PBE gives AlInN₂ [No. 129] a cell volume of 87.88 Å³, a number of formula units Z of 2 and a volume per atom of 10.99 Å³.
PBE gives Si₃C₂ [No. 8] a conventional cell volume (Z = 4) of 240.1 Å³.
r2SCAN gives ZrWC [No. 156] a unit-cell volume (3 atoms) of 43.25 Å³.
r2SCAN+U predicts that BeV₂O₄ [No. 14] has a unit cell volume (Z = 4) of 263.8 Å³.
PBEsol predicts that NaCaAs [No. 216] has a cell volume (Z = 4) of 325.0 Å³.
PBEsol gives TiRhCu₄ [No. 216] a cell volume of 295.9 Å³ and a number of formula units Z of 4.
PBE gives Al₃N₂As [No. 8] a conventional cell volume of 164.7 Å³ and a number of atoms in the cell of 12.
PBEsol gives RbCdIrH₆ [No. 216] a volume of the conventional unit cell of 409.9 Å³, a number of formula units Z of 4 and a volume per atom of 11.39 Å³.
PET-OMat-S (machine-learned potential) gives O3-type NaCrS2 [R-3m] a conventional cell volume (hexagonal axes) of 217.0 Å³ and a number of formula units Z of 3.
r2SCAN predicts that Hf₂ReRh [No. 225] has a unit cell volume of 275.5 Å³ and a number of atoms in the cell of 16.
r2SCAN+U predicts that Fe2O3 [P-1] has a cell volume (Z = 4) of 218.8 Å³ and a volume per atom of 10.94 Å³.
r2SCAN gives Y₄NiGa [No. 11] a unit cell volume (12 atoms) of 314.2 Å³.
r2SCAN predicts that ordered Cu₂ZrSe₂.₅S₀.₅ [No. 8] has a volume of the conventional unit cell (24 atoms) of 494.3 Å³.
sX-LDA gives Cs₂O₈IBr [No. 119] a volume of the unit cell of 458.6 Å³ and a number of formula units Z of 2.
optPBE-vdW gives ordered Mg₀.₅Cd₀.₅Se₀.₂₅S₀.₇₅ [No. 1] a unit cell volume (8 atoms) of 196.9 Å³ and a volume per atom of 24.61 Å³.
r2SCAN predicts that CaMg₂Ag₂ [No. 139] has a unit-cell volume (10 atoms) of 232.6 Å³.
PBEsol gives PtCd₃ [No. 123] a unit cell volume (Z = 1) of 74.77 Å³.
PBEsol gives B1 cesium chloride a unit cell volume of 326.9 Å³, a number of atoms in the cell of 8 and a volume per atom of 40.86 Å³.
LDA predicts that ordered Al₀.₅Ga₀.₅BAs₂ [No. 111] has a volume of the unit cell of 139.8 Å³ and a number of atoms in the cell of 8.
MS1 gives TaAu5 [C2/m] a volume of the conventional unit cell (12 atoms) of 204.1 Å³.
r2SCAN predicts that SnGeSi₄ [No. 156] has a cell volume (Z = 2) of 273.3 Å³ and a volume per atom of 22.78 Å³.
r2SCAN gives SrSn2F11 [Cmmm] a unit cell volume of 485.5 Å³ and a number of atoms in the cell of 28.
HSE06 predicts that SrGeBr6 [Fm-3m] has a unit cell volume (Z = 4) of 1343 Å³.
LDA predicts that YNi₂Si₂ [No. 139] has a unit cell volume (Z = 2) of 142.5 Å³.